DFT results

Q: What does DFT (r2SCAN) give for monoclinic Sc3Mg2Pd2 (space group C2/m)?
A: The hyperbolic bandwidth is 0.00 eV and the mean imaginary part of the interband dielectric function from 800 to 2500 nm is 39.